Q: What does r²SCAN+D3(BJ) give for hexagonal In2 S1 Se1 (P-6m2)?
A: The unit-cell volume is 224.3 Å³ and the number of formula units Z is 2.

Task: estimate the DFT-PBEsol result for chalcopyrite GaAlP2.
Answer: cell volume V 324.3 Å³ and number of formula units Z 4

Task: estimate the DFT-PBE result for Tm3Mn3Sb4 (Fdd2).
Answer: unit cell volume (Z = 8) 1846 Å³

Task: estimate the r²SCAN+rVV10 result for trigonal C9 La1 (P-3m1).
Answer: unit cell volume 207.8 Å³, number of atoms in the cell 20 and volume per atom 10.39 Å³

Q: What does OFR2 give for tetragonal Ag1 Cu1 In2 Te4 (I-4)?
A: The volume of the conventional unit cell is 500.4 Å³ and the number of formula units Z is 2.

Q: What does DFT-PBE give for hcp elemental magnesium?
A: The unit cell volume is 45.62 Å³ and the number of atoms in the cell is 2.

Q: What does MACE-MPA-0 (machine-learned potential) give for orthorhombic Co2 Ga1 Sc1 (Cmcm) (remark: doubtful: it relaxed to a cell whose proportions differ from the given one's by over 8%)?
A: The conventional cell volume is 226.5 Å³, the number of formula units Z is 4 and the volume per atom is 14.15 Å³.

Task: estimate the rev-vdW-DF2 result for monoclinic Fe1 Sb1 Te1 (P21/c).
Answer: volume of the conventional unit cell 244.9 Å³ and number of formula units Z 4

Q: What does DFT-r2SCAN give for trigonal Ag1 Be2 F8 Tl3 (P-3m1)?
A: The unit cell volume is 216.6 Å³ and the number of formula units Z is 1.

Task: estimate the DFT-r2SCAN result for tetragonal Hf3 Ni1 Te2 Zr3 (I4mm).
Answer: cell volume (18 atoms) 414.2 Å³

Task: estimate the r²SCAN+rVV10 result for monoclinic Bi1 Np1 S4 Tl2 (P2/m).
Answer: cell volume 216.2 Å³, number of atoms in the cell 8 and volume per atom 27.02 Å³

Task: estimate the DFT-r2SCAN result for tetragonal Ge2 Hf2 V1 (P4/mbm).
Answer: unit-cell volume 171.6 Å³ and number of formula units Z 2

Q: What does MACE-MPA-0 (machine-learned potential) give for orthorhombic Hf2 Se6 Zr1 (Immm) (remark: doubtful: it relaxed to a cell whose proportions differ from the given one's by over 8%)?
A: The unit cell volume (18 atoms) is 415.6 Å³ and the volume per atom is 23.09 Å³.

Q: What does DFT-PBE give for monoclinic Ag2 O4 Si1 Zn1 (Pc)?
A: The unit-cell volume is 216.0 Å³ and the number of atoms in the cell is 16.

Task: estimate the DFT-PBE result for rocksalt barium monosulfide (Fm-3m).
Answer: cell volume 269.1 Å³ and number of atoms in the cell 8

Q: What does MACE-MPA-0 (machine-learned potential) give for orthorhombic Cu2 S2 Se2 Si1 Zn1 (Fmm2)?
A: The unit cell volume is 644.0 Å³ and the number of atoms in the cell is 32.